formula; symmetry; method; result
CuAl; P2/m; r²SCAN+SOC; "conventional cell volume 79.13 Å³; number of atoms in the cell 6; volume per atom 13.19 Å³"
Au2Ag3NiIn2; Amm2; MACE-MPA-0 (machine-learned potential); conventional cell volume (16 atoms) 287.7 Å³
Sb3Te3O; P63/m; MACE-MPA-0 (machine-learned potential); "conventional cell volume 432.6 Å³; number of formula units Z 2"
HfTiZnC; R3m; r2SCAN; "conventional cell volume (hexagonal axes) 177.8 Å³; number of atoms in the cell 12; volume per atom 14.82 Å³"
Mn₃Fe₃SbP₂; P-6; MACE-MPA-0 (machine-learned potential); conventional cell volume (Z = 1) 112.1 Å³
Sn₃Si₅; Pm; LDA; "conventional cell volume 194.7 Å³; number of formula units Z 1"
alpha-ferric oxide; -; r2SCAN; "conventional cell volume (hexagonal axes) 309.4 Å³; number of atoms in the cell 30"
Y₂ZnMn₂N₄; P3m1; r²SCAN+rVV10; conventional cell volume (9 atoms) 118.4 Å³
Ba₂BO₃Cl; P-3m1; MACE-MPA-0 (machine-learned potential); "conventional cell volume 290.7 Å³; number of atoms in the cell 14; volume per atom 20.76 Å³"
Ta₃Ga₃B; Imm2; GAM; "conventional cell volume 204.7 Å³; number of atoms in the cell 14"
Cd3Mg2Se4Te; Imm2; r²SCAN+D3(BJ)-ATM+SOC; "conventional cell volume 570.7 Å³; number of atoms in the cell 20"
AuAgSn; F-43m; PBEsol; conventional cell volume (12 atoms) 260.6 Å³
K₆CSe; P-6m2; AM05; conventional cell volume (8 atoms) 278.0 Å³
YPt₃Ge; P4mm; r2SCAN; "conventional cell volume 93.30 Å³; number of formula units Z 1"
Be₂Si; Fm-3m; LDA; conventional cell volume (Z = 4) 142.5 Å³
CsCaNdTe3; Pmmn; vdW-DF-cx; conventional cell volume (Z = 4) 896.9 Å³
FePd₆C; R-3; r2SCAN; "conventional cell volume (hexagonal axes) 332.2 Å³; number of formula units Z 3"
Pt2CuAl; I4/mmm; r2SCAN; "conventional cell volume 110.1 Å³; number of atoms in the cell 8"
CuNCl; C2/m; r²SCAN+D3; "conventional cell volume (Z = 4) 220.2 Å³; volume per atom 18.35 Å³"
rhombohedral bismuth triiodide; R-3; HSE06+D3; "conventional cell volume (hexagonal axes) 966.2 Å³; number of formula units Z 6"
RaPdO₃; P6₃mc; PET-MAD-S 1.6 (machine-learned potential); "conventional cell volume 152.8 Å³; number of formula units Z 2; volume per atom 15.28 Å³"
MgCu₂O₃; Pmmn; PBEsol; conventional cell volume (12 atoms) 119.1 Å³
lead metastannate; Amm2; PBEsol; conventional cell volume (10 atoms) 138.0 Å³
zirconium tribromide; P6₃/mcm; r²SCAN+rVV10; "conventional cell volume 244.6 Å³; number of formula units Z 2; volume per atom 30.58 Å³"
V2H; C2/m; rev-vdW-DF2; conventional cell volume (Z = 2) 56.96 Å³
Sr₄PdAg₃; R-3m; LDA; "conventional cell volume (hexagonal axes) 605.3 Å³; number of atoms in the cell 24; volume per atom 25.22 Å³"
Na₃Mn₃Ge₂Te₈; R-3m; r2SCAN; "conventional cell volume (hexagonal axes) 1401 Å³; number of formula units Z 3"
PbPtF₄; I4/mcm; HSE06; conventional cell volume (Z = 4) 389.8 Å³
KNaMgTe2; I-4m2; r²SCAN+rVV10; "conventional cell volume (Z = 2) 332.1 Å³; volume per atom 33.21 Å³"
Na₃ZnF₆; R3; BEEF-vdW; conventional cell volume (hexagonal axes, 30 atoms) 416.3 Å³
Zr₄CuGa; P4/mcc; r2SCAN; "conventional cell volume 237.6 Å³; number of atoms in the cell 12"
marcasite iron ditelluride; Pnnm; r²SCAN+rVV10; conventional cell volume (6 atoms) 125.5 Å³